First-principles data

compound; space group; theory; K_0 [GPa]
Pt2CuSn; I4/mmm; r²SCAN; 196
K2InH5; P4/mmm; vdW-DF-cx; 17
ScMg2Zn; I4/mmm; r²SCAN; 55
cubic calcium magnesium oxide CaMg7O8; Fm-3m; GGA-PBEsol; 150